Computed values

Fe1 Li1 Mn2 O6 (space group No. 146) / PBEsol, harmonic / edge ratio ν_high/ν_low of the lowest-frequency vibrational band gap calculated with PBEsol (1 if no gap opens) 1.02 / PBEsol zero-point energy 71.8 meV per atom / phonon entropy at 298 K calculated with the PBEsol functional 153 J/(mol K)
Ba1 Cl1 In1 S2 (space group No. 26) / PBEsol, harmonic / edge ratio ν_high/ν_low of the lowest-frequency vibrational band gap calculated with PBEsol (1 if no gap opens) 1.03 / PBEsol zero-point energy 29.4 meV per atom / phonon entropy at 298 K calculated with the PBEsol functional 185.5 J/(mol K)
B2 K1 Rh2 (space group No. 139), element: K / PBEsol, harmonic / edge ratio ν_high/ν_low of the lowest-frequency vibrational band gap calculated with PBEsol (1 if no gap opens) 1.49 / PBEsol zero-point energy 56.2 meV per atom / phonon entropy at 298 K calculated with the PBEsol functional 127.5 J/(mol K) / average K vibrational frequency (PBEsol) 106 cm^-1 / average force constant of the K atoms from DFT-PBEsol 27 N/m
Nb1 Ru1 Sb1 (space group No. 216), element: Sb / PBEsol, harmonic / edge ratio ν_high/ν_low of the lowest-frequency vibrational band gap calculated with PBEsol (1 if no gap opens) 1 / PBEsol zero-point energy 33.9 meV per atom / phonon entropy at 298 K calculated with the PBEsol functional 91.8 J/(mol K) / average Sb vibrational frequency (PBEsol) 160 cm^-1 / average force constant of the Sb atoms from DFT-PBEsol 207 N/m / Sb RMS thermal displacement per Cartesian direction at 0 K from PBEsol 0.0317 Å
Na1 Ni1 O4 Sm1 (space group No. 107) / PBEsol, harmonic / edge ratio ν_high/ν_low of the lowest-frequency vibrational band gap calculated with PBEsol (1 if no gap opens) 1.15 / PBEsol zero-point energy 58.2 meV per atom / phonon entropy at 298 K calculated with the PBEsol functional 151.2 J/(mol K)
B12 Pa1 (space group No. 225) / PBEsol, harmonic / edge ratio ν_high/ν_low of the lowest-frequency vibrational band gap calculated with PBEsol (1 if no gap opens) 1.73 / PBEsol zero-point energy 115.3 meV per atom / phonon entropy at 298 K calculated with the PBEsol functional 110 J/(mol K) / harmonic lattice specific heat at 298 K computed with the PBEsol functional 168 J/(mol K)
Al2 Mg1 S4 (space group No. 7) / PBEsol, harmonic / edge ratio ν_high/ν_low of the lowest-frequency vibrational band gap calculated with PBEsol (1 if no gap opens) 1.03 / PBEsol zero-point energy 49.8 meV per atom / phonon entropy at 298 K calculated with the PBEsol functional 174.3 J/(mol K)
Na1 P1 Rb2 (space group No. 63), element: Na / PBEsol, harmonic / edge ratio ν_high/ν_low of the lowest-frequency vibrational band gap calculated with PBEsol (1 if no gap opens) 1.14 / PBEsol zero-point energy 18.8 meV per atom / phonon entropy at 298 K calculated with the PBEsol functional 191.6 J/(mol K) / harmonic lattice specific heat at 298 K computed with the PBEsol functional 97.2 J/(mol K) / average Na vibrational frequency (PBEsol) 146 cm^-1 / Na RMS thermal displacement per Cartesian direction at 298 K from PBEsol 0.192 Å
K3 Na1 O2 (space group No. 72), element: Na / PBEsol, harmonic / edge ratio ν_high/ν_low of the lowest-frequency vibrational band gap calculated with PBEsol (1 if no gap opens) 1 / PBEsol zero-point energy 32.2 meV per atom / phonon entropy at 298 K calculated with the PBEsol functional 198.0 J/(mol K) / average Na vibrational frequency (PBEsol) 158 cm^-1 / average force constant of the Na atoms from DFT-PBEsol 39 N/m / Na RMS thermal displacement per Cartesian direction at 0 K from PBEsol 0.0761 Å
C1 F1 La1 (space group No. 12) / PBEsol, harmonic / edge ratio ν_high/ν_low of the lowest-frequency vibrational band gap calculated with PBEsol (1 if no gap opens) 1.05 / PBEsol zero-point energy 55.6 meV per atom / phonon entropy at 298 K calculated with the PBEsol functional 78.0 J/(mol K) / harmonic lattice specific heat at 298 K computed with the PBEsol functional 62.7 J/(mol K)
As1 Cs1 Zn1 (space group No. 194), element: Cs / PBEsol, harmonic / edge ratio ν_high/ν_low of the lowest-frequency vibrational band gap calculated with PBEsol (1 if no gap opens) 1.06 / PBEsol zero-point energy 20.6 meV per atom / phonon entropy at 298 K calculated with the PBEsol functional 138.0 J/(mol K) / harmonic lattice specific heat at 298 K computed with the PBEsol functional 72.6 J/(mol K) / average Cs vibrational frequency (PBEsol) 53 cm^-1 / Cs RMS thermal displacement per Cartesian direction at 298 K from PBEsol 0.157 Å
Rb2ZnF6 (space group Fm-3m) / PBEsol, harmonic / edge ratio ν_high/ν_low of the lowest-frequency vibrational band gap calculated with PBEsol (1 if no gap opens) 1.43 / PBEsol zero-point energy 37.1 meV per atom / phonon entropy at 298 K calculated with the PBEsol functional 307.8 J/(mol K) / harmonic lattice specific heat at 298 K computed with the PBEsol functional 202.5 J/(mol K)
Cs1 H1 Pd2 (space group No. 227) / PBEsol, harmonic / edge ratio ν_high/ν_low of the lowest-frequency vibrational band gap calculated with PBEsol (1 if no gap opens) 4.72 / PBEsol zero-point energy 61.8 meV per atom / phonon entropy at 298 K calculated with the PBEsol functional 151.6 J/(mol K)
Ba1 N1 Na3 Sr1 (space group No. 156) / PBEsol, harmonic / edge ratio ν_high/ν_low of the lowest-frequency vibrational band gap calculated with PBEsol (1 if no gap opens) 1.31 / PBEsol zero-point energy 22.1 meV per atom / phonon entropy at 298 K calculated with the PBEsol functional 261.0 J/(mol K)
Li1 P1 Sn1 (space group No. 160), element: Li / PBEsol, harmonic / edge ratio ν_high/ν_low of the lowest-frequency vibrational band gap calculated with PBEsol (1 if no gap opens) 1.84 / PBEsol zero-point energy 35.0 meV per atom / phonon entropy at 298 K calculated with the PBEsol functional 102.9 J/(mol K) / harmonic lattice specific heat at 298 K computed with the PBEsol functional 68.7 J/(mol K) / average Li vibrational frequency (PBEsol) 230 cm^-1
La2 Mg1 Ni1 O6 (space group No. 148), element: Ni / PBEsol, harmonic / edge ratio ν_high/ν_low of the lowest-frequency vibrational band gap calculated with PBEsol (1 if no gap opens) 1.17 / PBEsol zero-point energy 62.9 meV per atom / phonon entropy at 298 K calculated with the PBEsol functional 204 J/(mol K) / harmonic lattice specific heat at 298 K computed with the PBEsol functional 195 J/(mol K) / average Ni vibrational frequency (PBEsol) 369 cm^-1 / Ni RMS thermal displacement per Cartesian direction at 298 K from PBEsol 0.060 Å
K2NaSb (space group Cmcm), element: Na / PBEsol, harmonic / edge ratio ν_high/ν_low of the lowest-frequency vibrational band gap calculated with PBEsol (1 if no gap opens) 1.22 / PBEsol zero-point energy 17.4 meV per atom / phonon entropy at 298 K calculated with the PBEsol functional 192.0 J/(mol K) / average Na vibrational frequency (PBEsol) 132 cm^-1 / average force constant of the Na atoms from DFT-PBEsol 30 N/m / Na RMS thermal displacement per Cartesian direction at 0 K from PBEsol 0.0881 Å
PrNiO3 (space group R-3c) / PBEsol, harmonic / edge ratio ν_high/ν_low of the lowest-frequency vibrational band gap calculated with PBEsol (1 if no gap opens) 1 / PBEsol zero-point energy 57.0 meV per atom / phonon entropy at 298 K calculated with the PBEsol functional 109.0 J/(mol K)
AgBiTe2 (space group Fd-3m), element: Ag / PBEsol, harmonic / edge ratio ν_high/ν_low of the lowest-frequency vibrational band gap calculated with PBEsol (1 if no gap opens) 1 / PBEsol zero-point energy 14.3 meV per atom / phonon entropy at 298 K calculated with the PBEsol functional 207.6 J/(mol K) / average Ag vibrational frequency (PBEsol) 73 cm^-1 / average force constant of the Ag atoms from DFT-PBEsol 37 N/m / Ag RMS thermal displacement per Cartesian direction at 0 K from PBEsol 0.0497 Å
Al1 Ir2 Zn1 (space group No. 225), element: Zn / PBEsol, harmonic / edge ratio ν_high/ν_low of the lowest-frequency vibrational band gap calculated with PBEsol (1 if no gap opens) 1.29 / PBEsol zero-point energy 36.1 meV per atom / phonon entropy at 298 K calculated with the PBEsol functional 122.4 J/(mol K) / average Zn vibrational frequency (PBEsol) 208 cm^-1 / average force constant of the Zn atoms from DFT-PBEsol 176 N/m / Zn RMS thermal displacement per Cartesian direction at 0 K from PBEsol 0.0372 Å
Ag5 Bi1 Se4 (space group No. 36) / PBEsol, harmonic / edge ratio ν_high/ν_low of the lowest-frequency vibrational band gap calculated with PBEsol (1 if no gap opens) 1 / PBEsol zero-point energy 18.3 meV per atom / phonon entropy at 298 K calculated with the PBEsol functional 491 J/(mol K)
RbBaAs (space group P63/mmc), element: Ba / PBEsol, harmonic / edge ratio ν_high/ν_low of the lowest-frequency vibrational band gap calculated with PBEsol (1 if no gap opens) 1 / PBEsol zero-point energy 15.2 meV per atom / phonon entropy at 298 K calculated with the PBEsol functional 151.2 J/(mol K) / harmonic lattice specific heat at 298 K computed with the PBEsol functional 73.8 J/(mol K) / average Ba vibrational frequency (PBEsol) 76 cm^-1 / Ba RMS thermal displacement per Cartesian direction at 298 K from PBEsol 0.137 Å
Cs1 O3 Pa1 (space group No. 221) / PBEsol, harmonic / edge ratio ν_high/ν_low of the lowest-frequency vibrational band gap calculated with PBEsol (1 if no gap opens) 1.81 / PBEsol zero-point energy 43.0 meV per atom / phonon entropy at 298 K calculated with the PBEsol functional 142.0 J/(mol K)
Ba1 Na1 Sb1 (space group No. 189) / PBEsol, harmonic / edge ratio ν_high/ν_low of the lowest-frequency vibrational band gap calculated with PBEsol (1 if no gap opens) 1.2 / PBEsol zero-point energy 18.7 meV per atom / phonon entropy at 298 K calculated with the PBEsol functional 135.9 J/(mol K) / harmonic lattice specific heat at 298 K computed with the PBEsol functional 73.2 J/(mol K)